amorphous Si50K30P12Na8 oxide; r2SCAN+rVV10 (remark: a learned potential made the glass); Cahill-Pohl minimum thermal conductivity at 300 K 0.77 W/(m·K); Cahill–Pohl κ_min(T → ∞) 0.83 W/(m·K); longitudinal sound velocity 4.38 km s⁻¹; vT 2.49 km s⁻¹
amorphous Al80Ca20 oxynitride with 41% N; r2SCAN+rVV10 (remark: a learned potential made the glass); Cahill-Pohl minimum thermal conductivity at 300 K 1.4 W/(m·K); Cahill–Pohl κ_min(T → ∞) 1.8 W/(m·K); longitudinal sound velocity 8.01 km s⁻¹; vT 4.47 km s⁻¹
amorphous Hf74Si26 oxide; r2SCAN+rVV10 (remark: a learned potential made the glass); Cahill-Pohl minimum thermal conductivity at 300 K 0.90 W/(m·K); Cahill–Pohl κ_min(T → ∞) 1.0 W/(m·K); longitudinal sound velocity 4.74 km s⁻¹; vT 2.54 km s⁻¹
amorphous Ta-Zr-Hf-Si-O (cation ratio Ta:Zr:Hf:Si = 32:31:25:12); r2SCAN+rVV10 (remark: a learned potential made the glass); Cahill-Pohl minimum thermal conductivity at 300 K 0.84 W/(m·K); Cahill–Pohl κ_min(T → ∞) 0.92 W/(m·K); longitudinal sound velocity 4.46 km s⁻¹; vT 2.40 km s⁻¹
amorphous germanium-selenium-sulfur (14 at.% Ge, 36 at.% Se and 50 at.% S); r2SCAN+rVV10 (remark: a learned potential made the glass; its conductivities tend to be high); Cahill-Pohl minimum thermal conductivity at 300 K 0.28 W/(m·K); Cahill–Pohl κ_min(T → ∞) 0.28 W/(m·K); longitudinal sound velocity 2.26 km s⁻¹; vT 1.23 km s⁻¹
amorphous silicon-antimony-tellurium (21 at.% Si, 15 at.% Sb and 64 at.% Te); r2SCAN+rVV10 (remark: a learned potential made the glass; its conductivities tend to be high); Cahill-Pohl minimum thermal conductivity at 300 K 0.23 W/(m·K); Cahill–Pohl κ_min(T → ∞) 0.24 W/(m·K); longitudinal sound velocity 2.19 km s⁻¹; vT 1.20 km s⁻¹
amorphous Si82Al18 oxynitride with 68% N; r2SCAN+rVV10 (remark: a learned potential made the glass); Cahill-Pohl minimum thermal conductivity at 300 K 1.5 W/(m·K); Cahill–Pohl κ_min(T → ∞) 2.2 W/(m·K); longitudinal sound velocity 9.14 km s⁻¹; vT 5.22 km s⁻¹
amorphous Lu-Hf-Ti-O (cation ratio Lu:Hf:Ti = 37:34:29); r2SCAN+rVV10 (remark: a learned potential made the glass); Cahill-Pohl minimum thermal conductivity at 300 K 0.89 W/(m·K); Cahill–Pohl κ_min(T → ∞) 0.99 W/(m·K); longitudinal sound velocity 4.78 km s⁻¹; vT 2.49 km s⁻¹
amorphous Al67Hf17La16 oxynitride with 42% N; r2SCAN+rVV10 (remark: a learned potential made the glass); Cahill-Pohl minimum thermal conductivity at 300 K 1.1 W/(m·K); Cahill–Pohl κ_min(T → ∞) 1.3 W/(m·K); longitudinal sound velocity 6.18 km s⁻¹; vT 3.28 km s⁻¹
amorphous B48N44H8 at 2.924 g/cm³; r2SCAN+rVV10 (remark: a learned potential made the glass); Cahill-Pohl minimum thermal conductivity at 300 K 1.9 W/(m·K); Cahill–Pohl κ_min(T → ∞) 4.7 W/(m·K); longitudinal sound velocity 13.4 km s⁻¹; vT 8.06 km s⁻¹
amorphous Si₀.₃₃₇C₀.₆₆₃:H (5 at.% H, density 2.841 g/cm³); r2SCAN+rVV10 (remark: a learned potential made the glass); Cahill-Pohl minimum thermal conductivity at 300 K 1.7 W/(m·K); Cahill–Pohl κ_min(T → ∞) 3.0 W/(m·K); longitudinal sound velocity 11.0 km s⁻¹; vT 6.68 km s⁻¹
amorphous Li₃.₃O₆₅Ge₃₁.₇; r2SCAN+rVV10 (remark: a learned potential made the glass; the cells have voids); Cahill-Pohl minimum thermal conductivity at 300 K 0.71 W/(m·K); Cahill–Pohl κ_min(T → ∞) 0.75 W/(m·K); longitudinal sound velocity 3.77 km s⁻¹; vT 2.29 km s⁻¹
amorphous Hf₂₇.₄La₉Si₂.₇O₃₄.₇N₂₆.₁; r2SCAN+rVV10 (remark: a learned potential made the glass); Cahill-Pohl minimum thermal conductivity at 300 K 0.84 W/(m·K); Cahill–Pohl κ_min(T → ∞) 0.92 W/(m·K); longitudinal sound velocity 4.69 km s⁻¹; vT 2.45 km s⁻¹
amorphous Hf42Si24Zr23Al11 oxide; r2SCAN+rVV10 (remark: a learned potential made the glass); Cahill-Pohl minimum thermal conductivity at 300 K 0.98 W/(m·K); Cahill–Pohl κ_min(T → ∞) 1.1 W/(m·K); longitudinal sound velocity 5.20 km s⁻¹; vT 2.77 km s⁻¹
amorphous Zr-Ta-O (cation ratio Zr:Ta = 53:47); r2SCAN+rVV10 (remark: a learned potential made the glass); Cahill-Pohl minimum thermal conductivity at 300 K 0.89 W/(m·K); Cahill–Pohl κ_min(T → ∞) 0.98 W/(m·K); longitudinal sound velocity 4.73 km s⁻¹; vT 2.50 km s⁻¹
amorphous Ta-Nb-Ge-O (cation ratio Ta:Nb:Ge = 56:30:14); r2SCAN+rVV10 (remark: a learned potential made the glass); Cahill-Pohl minimum thermal conductivity at 300 K 0.78 W/(m·K); Cahill–Pohl κ_min(T → ∞) 0.83 W/(m·K); longitudinal sound velocity 4.11 km s⁻¹; vT 2.35 km s⁻¹